Simulation summary

compound  space group  method  volume-specific absorption cross-section σ_abs/V of a small sphere in H₂O (400–700 nm) [μm²/μm³]  volume-specific absorption cross-section σ_abs/V of a small sphere in H₂O (700–1350 nm) [μm²/μm³]
Ca2NiPt3Al4  #115  r2SCAN meta-GGA  26  4.2
Nb2Ru3Al  #65  r2SCAN meta-GGA  6.8  3.5
La8AgIn2  #71  r2SCAN meta-GGA  17  4.3
Zr6NiZn2  P-62m  r2SCAN meta-GGA  15  5.4
BaZn2AlSi  #44  r2SCAN meta-GGA  11  6.7
Ti2VAl  Cmcm  r2SCAN meta-GGA  11  4.0
Ni2HfSi  #194  r2SCAN meta-GGA  13  5.7
Sr6Mg5In  Cmmm  r2SCAN meta-GGA  34  8.9
DyFeSi  #129  r2SCAN meta-GGA  19  6.7
Ca2Pt4Ge3Bi  #115  r2SCAN meta-GGA  27  5.4
Zr3C2As  #194  r2SCAN meta-GGA  15  6.3
ThIr2Si2  #129  r2SCAN meta-GGA  12  6.3
AuRhSe4  #10  r2SCAN meta-GGA  11  1.9
SrMg2Cu4  #140  r2SCAN meta-GGA  26  3.7
Pd5In2Sn  #139  r2SCAN meta-GGA  27  5.1
ScO (scandium monoxide)  #59  r2SCAN meta-GGA  23  11
Pd2TaIn  #123  r2SCAN meta-GGA  18  6.3
Hf (hafnium)  #166  r2SCAN meta-GGA  15  4.9
Mg6Pd2Cu  #164  r2SCAN meta-GGA  21  3.8
HfZrNi2  #38  r2SCAN meta-GGA  14  5.0
beta-yttrium trialuminide  -  r2SCAN meta-GGA  10  4.1
Y3Mg3RhAl2  #189  r2SCAN meta-GGA  23  5.9
BaZn2In  #160  r2SCAN meta-GGA  17  7.4
Th2Al2Se  #166  r2SCAN+rVV10  20  6.0